Calculated properties

Compound & Space group & Method & n-side electron DOS mass [m0] & Calculated offset of the lowest direct gap above the band gap [eV] \\
\hline
Hg2BeTe3 & Cmc2_1, no. 36 & HSE06 with spin-orbit coupling & 0.15 & 0.00 \\